Simulation summary

Compound & Symmetry & Theory & Remark & Second-harmonic generation coefficient d11 [pm/V] & Second-harmonic generation coefficient d33 [pm/V] & Second-harmonic generation coefficient d12 [pm/V] & Second-harmonic generation coefficient d32 [pm/V] & Second-harmonic generation coefficient d31 [pm/V] & Second-harmonic generation coefficient d13 [pm/V] \\
\hline
MgBe2S3 & Cc, #9 & r2SCAN & signs depend on the cell's orientation & 1.92 & -1.88 & -1.79 & 1.33 & 1.33 & -0.16 \\